Computed values

r²SCAN gives triclinic Ta3S5 in P1 a C45 of -2.7 GPa, a C46 of 10.2 GPa and a C56 of 0.5 GPa.